Computed values

With r2SCAN+rVV10, we obtain for HfSe₃(101) covered by La₂O₂Te(101), coincidence cell 2 an interface separation energy of 0.544 J m⁻², a shortest distance across the interface of 2.89 Å and an interfacial dipole of -2.63 eV.